DFT results

zircon lutetium orthovanadate by derived from DFT (r2SCAN) → energy gap Eg of the r²SCAN calculation used as input to G₀W₀ 3.32 eV